Within DD-RSH-CAM, H_{i} in BiSiTe3 [P-31m, trigonal] is found to have a (−/+) transition level above the valence band of 0.40 eV and a (−/+) transition level below the conduction band of 0.74 eV.

Within r2SCAN+rVV10, the cesium hexachloroplatinate (110) [Fm-3m]/zinc selenide (110) [F-43m] interface is found to have a work of separation W_sep of 0.186 J m-2, a shortest interatomic distance across the interface of 2.63 angstrom and an interface dipole Δ of 0.124 eV.

Within r²SCAN, the (101) surface of VW2Cr3 [P4/mmm] (11.2 Å film) is found to have a work function of 3.99 eV.

La2CoN3 [Immm, orthorhombic] was studied in r²SCAN, where its plasma energy equals 2.62 eV, its r.m.s. Fermi speed equals 4.00 ×10⁵ m/s, its ρ_0 × λ equals 30.3 ×10⁻¹⁶ Ω m², its minimum plasma energy ħω_p equals 0.72 eV, its maximum plasma frequency equals 4.27 eV and its product of resistivity and electron mean free path along the most favourable axis equals 12.0 ×10⁻¹⁶ Ω m².

The (01-12) surface of Li6CuGa2 [R-3m] was studied in r²SCAN, where its work function equals 2.98 eV.

Pd3Si2 [R-3m, rhombohedral] ((0001) plane strained biaxially by -2.4%) was studied in LDA, where its DOS near E_F (about ±0.2 eV) equals 0.463 states/eV per atom.

Zr2CrCoIr2Al2 [P-4m2, tetragonal] was studied in r²SCAN, where its theoretical band gap equals 0.00 eV.

Within r2SCAN+SOC, VMnIrGa [I-4m2] is found to have a μ_orb of V (spins ∥ c) of 0.004 μB.

Ag2O3 [Fdd2, orthorhombic] was studied in GGA-PBEsol, where its formation energy per atom equals -0.04 eV per atom. Experimentally, it has a formation enthalpy of 33.9 kJ/mol (298 K).

Sc2Zr [C2/m] was studied in r²SCAN, where its saturation magnetic polarisation J_s equals 0.12 T and its spin polarisation P(E_F) equals 4 %.

Within r2SCAN+U+rVV10, MnCl4 [P2/c, monoclinic] is found to have a formation energy per atom of -0.94 eV per atom.

Y_{Ba} in BaY4Si5O17 [P2_1/m, monoclinic] was studied in r2SCAN with HSE06 band edges, where its number of unpaired electrons per defect of charge +1 equals 0.00 and its number of unpaired electrons per defect of charge 0 equals 1.